Calculated properties

With r2SCAN, we obtain for cubic SrCaNi4 [#216] an energy above the hull (EAH) of 90 meV/atom, an E_coh per atom of 3.75 eV atom⁻¹, a DOS at the Fermi level of 0.80 per eV per atom, a band-structure Sommerfeld coefficient γ_band of 11.34 mJ/(mol K²) and a mass density of 6.35 g/cm³.
With r2SCAN, we obtain for orthorhombic HfZr3Bi2 [#65] an energy above the hull (EAH) of 84 meV/atom, an E_coh per atom of 4.96 eV atom⁻¹, a DOS at the Fermi level of 0.70 per eV per atom, a band-structure Sommerfeld coefficient γ_band of 9.84 mJ/(mol K²), a mass density of 10.4 g/cm³ and an E_form (SOC) of -0.260 eV atom⁻¹.
With r2SCAN, we obtain for monoclinic ZrAu6In [#12] an energy above the hull (EAH) of 31 meV/atom, an E_coh per atom of 3.91 eV atom⁻¹, a DOS at the Fermi level of 0.23 per eV per atom, a band-structure Sommerfeld coefficient γ_band of 4.32 mJ/(mol K²), a mass density of 15.72 g/cm³ and an E_form (SOC) of -0.342 eV atom⁻¹.
With r2SCAN, we obtain for cubic ScNi4Ir [#216] an energy above the hull (EAH) of 65 meV/atom, an E_coh per atom of 5.27 eV atom⁻¹, a DOS at the Fermi level of 1.13 per eV per atom, a band-structure Sommerfeld coefficient γ_band of 16.02 mJ/(mol K²), a mass density of 10.51 g/cm³ and an E_form (SOC) of -0.315 eV atom⁻¹.
With r2SCAN, we obtain for tetragonal Ti3VFe4 [#123] an energy above the hull (EAH) of 20 meV/atom, an E_coh per atom of 4.86 eV atom⁻¹, a DOS at the Fermi level of 0.55 per eV per atom, a band-structure Sommerfeld coefficient γ_band of 10.48 mJ/(mol K²) and a mass density of 6.52 g/cm³.
With r2SCAN, we obtain for tetragonal Zr5Hg3 [#123] an energy above the hull (EAH) of 20 meV/atom, an E_coh per atom of 3.94 eV atom⁻¹, a DOS at the Fermi level of 0.89 per eV per atom, a band-structure Sommerfeld coefficient γ_band of 16.72 mJ/(mol K²), a mass density of 10.01 g/cm³ and an E_form (SOC) of -0.265 eV atom⁻¹.
With r2SCAN, we obtain for orthorhombic CuNi2S4 [#65] an energy above the hull (EAH) of 21 meV/atom, an E_coh per atom of 3.98 eV atom⁻¹, a DOS at the Fermi level of 0.27 per eV per atom, a band-structure Sommerfeld coefficient γ_band of 4.48 mJ/(mol K²) and a mass density of 4.71 g/cm³. As measured, CuNi2S4 (fletcherite, Fd-3m) has a density of 4.76 g/cm³.
Calculations on tetragonal Pd5AlI2 [#139] with r2SCAN+rVV10 yield an energy above the hull (EAH) of 6 meV/atom, an E_coh per atom of 4.04 eV atom⁻¹, a DOS at the Fermi level of 0.33 per eV per atom, a band-structure Sommerfeld coefficient γ_band of 6.16 mJ/(mol K²), a mass density of 8.33 g/cm³ and an E_form (SOC) of -0.422 eV atom⁻¹. Experimentally, Pd5AlI2 (I4/mmm) has a density of 8.405 g/cm³ (single crystal, X-ray density, X-ray diffraction).
With r2SCAN, we obtain for tetragonal AgGaAl [#107] an energy above the hull (EAH) of 94 meV/atom, an E_coh per atom of 3.03 eV atom⁻¹, a DOS at the Fermi level of 0.36 per eV per atom, a band-structure Sommerfeld coefficient γ_band of 2.52 mJ/(mol K²) and a mass density of 6.72 g/cm³.
Calculations on monoclinic Pa2PBr2 [#12] with r2SCAN+rVV10 yield an energy above the hull (EAH) of 20 meV/atom, an E_coh per atom of 5.48 eV atom⁻¹, a DOS at the Fermi level of 0.58 per eV per atom, a band-structure Sommerfeld coefficient γ_band of 6.80 mJ/(mol K²), a mass density of 8.05 g/cm³ and an E_form (SOC) of -1.444 eV atom⁻¹.
With r2SCAN, we obtain for orthorhombic Sc7Co2Te2 [#44] an energy above the hull (EAH) of 30 meV/atom, an E_coh per atom of 4.42 eV atom⁻¹, a DOS at the Fermi level of 0.66 per eV per atom, a band-structure Sommerfeld coefficient γ_band of 17.2 mJ/(mol K²) and a mass density of 4.87 g/cm³.
Calculations on monoclinic Ba12PdAu5 [#12] with r2SCAN+rVV10 yield an energy above the hull (EAH) of 17 meV/atom, an E_coh per atom of 3.28 eV atom⁻¹, a DOS at the Fermi level of 0.75 per eV per atom, a band-structure Sommerfeld coefficient γ_band of 32.0 mJ/(mol K²), a mass density of 5.33 g/cm³ and an E_form (SOC) of -0.489 eV atom⁻¹.
With r2SCAN, we obtain for hexagonal YSc11 [#191] an energy above the hull (EAH) of 65 meV/atom, an E_coh per atom of 3.97 eV atom⁻¹, a DOS at the Fermi level of 1.04 per eV per atom, a band-structure Sommerfeld coefficient γ_band of 29.4 mJ/(mol K²) and a mass density of 3.12 g/cm³.
Calculations on tetragonal Gd2Ag [#139] with r2SCAN yield an energy above the hull (EAH) of 0.0 meV/atom, an E_coh per atom of 3.84 eV atom⁻¹, a DOS at the Fermi level of 0.69 per eV per atom, a band-structure Sommerfeld coefficient γ_band of 4.86 mJ/(mol K²) and a mass density of 8.56 g/cm³.
Calculations on orthorhombic Ba3Au4Sb4 [#71] with r2SCAN+rVV10 yield an energy above the hull (EAH) of 70 meV/atom, an E_coh per atom of 3.82 eV atom⁻¹, a DOS at the Fermi level of 0.30 per eV per atom, a band-structure Sommerfeld coefficient γ_band of 7.9 mJ/(mol K²), a mass density of 8.79 g/cm³ and an E_form (SOC) of -0.817 eV atom⁻¹.
With r2SCAN+rVV10, we obtain for trigonal La3P2 [#164] an energy above the hull (EAH) of 47 meV/atom, an E_coh per atom of 5.37 eV atom⁻¹, a DOS at the Fermi level of 0.49 per eV per atom, a band-structure Sommerfeld coefficient γ_band of 5.80 mJ/(mol K²) and a mass density of 5.00 g/cm³.